Simulation summary

Ca2 Ir3 Si1 (No. 166)
functional: r2SCAN meta-GGA
bulk modulus: 160 GPa

CoPt4Cu (P4/mmm)
functional: r2SCAN meta-GGA
bulk modulus: 240 GPa

Al1 Au3 Sr2 Zn4 (No. 115)
functional: r2SCAN meta-GGA
bulk modulus: 71 GPa

Ag2 Cu1 O4 P1 (No. 1)
functional: r2SCAN meta-GGA
bulk modulus: 79 GPa

Hf1 In1 Pd1 Pt1 (No. 216)
functional: r2SCAN meta-GGA
bulk modulus: 174 GPa

ZrPt2SSe5 (Cm)
functional: PET-OMAD-S+D3(BJ) (machine-learned potential)
remark: doubtful: it relaxed to a cell whose proportions differ from the given one's by over 8%
bulk modulus: 54 GPa

TiTa3Nb2 (Cmmm)
functional: r2SCAN meta-GGA
bulk modulus: 169 GPa

NiRuTaO6 (Cmmm)
functional: r²SCAN+U
bulk modulus: 208 GPa

O8 Ru1 Ti3 (No. 71)
functional: r2SCAN meta-GGA
bulk modulus: 243 GPa

Li3H2F (P-3m1)
functional: DFT (PBEsol)
bulk modulus: 46 GPa

F3 Mn2 O1 (No. 74)
functional: r²SCAN+U
bulk modulus: 127 GPa

LaNi2PtB (Imma)
functional: r2SCAN meta-GGA
bulk modulus: 139 GPa

B1 Br1 C3 Cs1 F9 (No. 198)
functional: r2SCAN meta-GGA
bulk modulus: 8 GPa

Ba1 Nb2 O6 (No. 162)
functional: r2SCAN meta-GGA
bulk modulus: 94 GPa

Cd3 S4 Te1 Zn2 (No. 44)
functional: DFT (PBEsol)
bulk modulus: 60 GPa

F5 K2 Mo1 (No. 15)
functional: r²SCAN+U
bulk modulus: 34 GPa